DFT results

BaRhZnIn in R3m by r2SCAN meta-GGA => Im ε_inter at ħω = 3 eV 5.3, Im ε_inter at ħω = 5 eV 4.6
ordered RhIn₀.₂₅Ga₀.₇₅ in I4/mmm by r2SCAN meta-GGA => Im ε_inter at ħω = 0.5 eV 17, Im ε_inter at ħω = 0.75 eV 20, Im ε_inter at ħω = 1 eV 20, Im ε_inter at ħω = 1.25 eV 20, Im ε_inter at ħω = 1.5 eV 17, Im ε_inter at ħω = 2 eV 14
CeRu₂Al₁₀ in Cmcm by r2SCAN meta-GGA => Im ε_inter at ħω = 0.5 eV 52, Im ε_inter at ħω = 0.75 eV 41, Im ε_inter at ħω = 1 eV 33, Im ε_inter at ħω = 1.25 eV 32, Im ε_inter at ħω = 1.5 eV 32, Im ε_inter at ħω = 2 eV 30
CaNiRhGa₂ in I4̄m2 by r2SCAN meta-GGA => Im ε_inter at ħω = 3 eV 9.5, Im ε_inter at ħω = 5 eV 3.7
BaScMg4 in F-43m by r2SCAN meta-GGA => Im ε_inter at ħω = 0.5 eV 81, Im ε_inter at ħω = 0.75 eV 79, Im ε_inter at ħω = 1 eV 30, Im ε_inter at ħω = 1.25 eV 17, Im ε_inter at ħω = 1.5 eV 8.9, Im ε_inter at ħω = 2 eV 14
CaRuRhAs2 in I-4m2 by r2SCAN meta-GGA => Im ε_inter at ħω = 0.5 eV 14, Im ε_inter at ħω = 0.75 eV 20, Im ε_inter at ħω = 1 eV 24, Im ε_inter at ħω = 1.25 eV 19, Im ε_inter at ħω = 1.5 eV 16, Im ε_inter at ħω = 2 eV 16
Er₃Ni₆Si₂ in Im3̄m by r2SCAN meta-GGA => Im ε_inter at ħω = 3 eV 10, Im ε_inter at ħω = 5 eV 7.3
Rh₂HfIn in P4/mmm by r2SCAN meta-GGA => Im ε_inter at ħω = 0.5 eV 12, Im ε_inter at ħω = 0.75 eV 10, Im ε_inter at ħω = 1 eV 17, Im ε_inter at ħω = 1.25 eV 25, Im ε_inter at ħω = 1.5 eV 22, Im ε_inter at ħω = 2 eV 19
CaGa₂Al in Cmcm by r2SCAN meta-GGA => Im ε_inter at ħω = 3 eV 19, Im ε_inter at ħω = 5 eV 4.5
ZnAuTe₂ in I4̄2d by r2SCAN+rVV10 => Im ε_inter at ħω = 0.5 eV 13, Im ε_inter at ħω = 0.75 eV 22, Im ε_inter at ħω = 1 eV 17, Im ε_inter at ħω = 1.25 eV 7.0, Im ε_inter at ħω = 1.5 eV 3.9, Im ε_inter at ħω = 2 eV 1.0
Ca₅Bi in Cmmm by r2SCAN meta-GGA => Im ε_inter at ħω = 3 eV 9.4, Im ε_inter at ħω = 5 eV 3.3
ScCuSi in P6̄2m by r2SCAN meta-GGA => Im ε_inter at ħω = 0.5 eV 16, Im ε_inter at ħω = 0.75 eV 23, Im ε_inter at ħω = 1 eV 30, Im ε_inter at ħω = 1.25 eV 26, Im ε_inter at ħω = 1.5 eV 24, Im ε_inter at ħω = 2 eV 19
Sr₂Pt₂Zn in C2/c by r2SCAN meta-GGA => Im ε_inter at ħω = 0.5 eV 50, Im ε_inter at ħω = 0.75 eV 38, Im ε_inter at ħω = 1 eV 29, Im ε_inter at ħω = 1.25 eV 22, Im ε_inter at ħω = 1.5 eV 16, Im ε_inter at ħω = 2 eV 13
NiPd₂Bi₄ in C2/m by r2SCAN meta-GGA => Im ε_inter at ħω = 0.5 eV 109, Im ε_inter at ħω = 0.75 eV 81, Im ε_inter at ħω = 1 eV 54, Im ε_inter at ħω = 1.25 eV 38, Im ε_inter at ħω = 1.5 eV 32, Im ε_inter at ħω = 2 eV 21
PaCu₂Sn in P6₃/mmc by r2SCAN meta-GGA => Im ε_inter at ħω = 0.5 eV 56, Im ε_inter at ħω = 0.75 eV 35, Im ε_inter at ħω = 1 eV 29, Im ε_inter at ħω = 1.25 eV 30, Im ε_inter at ħω = 1.5 eV 32, Im ε_inter at ħω = 2 eV 21
Y₈Ge₃CTe₄ in R3̄m by r2SCAN+rVV10 => Im ε_inter at ħω = 0.5 eV 15, Im ε_inter at ħω = 0.75 eV 9.7, Im ε_inter at ħω = 1 eV 11, Im ε_inter at ħω = 1.25 eV 11, Im ε_inter at ħω = 1.5 eV 12, Im ε_inter at ħω = 2 eV 10
GaSn₅ in Cmmm by r2SCAN meta-GGA => Im ε_inter at ħω = 0.5 eV 121, Im ε_inter at ħω = 0.75 eV 55, Im ε_inter at ħω = 1 eV 32, Im ε_inter at ħω = 1.25 eV 25, Im ε_inter at ħω = 1.5 eV 29, Im ε_inter at ħω = 2 eV 28
ScZrAs₂ in R3̄m by r2SCAN meta-GGA => Im ε_inter at ħω = 0.5 eV 7.9, Im ε_inter at ħω = 0.75 eV 10, Im ε_inter at ħω = 1 eV 8.1, Im ε_inter at ħω = 1.25 eV 7.6, Im ε_inter at ħω = 1.5 eV 7.7, Im ε_inter at ħω = 2 eV 9.1
ScFeCoP₂ in I4̄m2 by r2SCAN meta-GGA => Im ε_inter at ħω = 3 eV 10, Im ε_inter at ħω = 5 eV 10
MgCu₂In in P6₃/mmc by r2SCAN meta-GGA => Im ε_inter at ħω = 3 eV 16, Im ε_inter at ħω = 5 eV 3.9
Sc₆Ru₅Sb in Immm by r2SCAN meta-GGA => Im ε_inter at ħω = 3 eV 16, Im ε_inter at ħω = 5 eV 12
Ba₂PdPt₂ in Immm by r2SCAN meta-GGA => Im ε_inter at ħω = 3 eV 12, Im ε_inter at ħω = 5 eV 6.1
Sr₃ScTi₂O₉ in P3̄m1 by r2SCAN meta-GGA => Im ε_inter at ħω = 3 eV 0.08, Im ε_inter at ħω = 5 eV 5.3
Zr2Pt4Zn3 in C2/m by r2SCAN meta-GGA => Im ε_inter at ħω = 0.5 eV 49, Im ε_inter at ħω = 0.75 eV 40, Im ε_inter at ħω = 1 eV 32, Im ε_inter at ħω = 1.25 eV 27, Im ε_inter at ħω = 1.5 eV 27, Im ε_inter at ħω = 2 eV 23
NiRhAuSn in F-43m by r2SCAN meta-GGA => Im ε_inter at ħω = 3 eV 9.7, Im ε_inter at ħω = 5 eV 9.0
W₃B in Cmcm by r2SCAN meta-GGA => Im ε_inter at ħω = 3 eV 21, Im ε_inter at ħω = 5 eV 16
Y₃Cu₂Au in P4/mmm by r2SCAN meta-GGA => Im ε_inter at ħω = 3 eV 6.5, Im ε_inter at ħω = 5 eV 7.9
Nb6Mo5Al in Immm by r2SCAN meta-GGA => Im ε_inter at ħω = 3 eV 22, Im ε_inter at ħω = 5 eV 16
Lu₂CoB₆ in Pbam by r2SCAN meta-GGA => Im ε_inter at ħω = 3 eV 12, Im ε_inter at ħω = 5 eV 7.7
LaBN in Cmcm by r2SCAN meta-GGA => Im ε_inter at ħω = 0.5 eV 6.5, Im ε_inter at ħω = 0.75 eV 4.4, Im ε_inter at ħω = 1 eV 4.2, Im ε_inter at ħω = 1.25 eV 3.1, Im ε_inter at ħω = 1.5 eV 2.9, Im ε_inter at ħω = 2 eV 5.3
YTaPd₆ in P4/mmm by r2SCAN meta-GGA => Im ε_inter at ħω = 3 eV 21, Im ε_inter at ħω = 5 eV 8.9
HfCu₈Au₃ in R3m by r2SCAN meta-GGA => Im ε_inter at ħω = 0.5 eV 148, Im ε_inter at ħω = 0.75 eV 93, Im ε_inter at ħω = 1 eV 49, Im ε_inter at ħω = 1.25 eV 34, Im ε_inter at ħω = 1.5 eV 20, Im ε_inter at ħω = 2 eV 19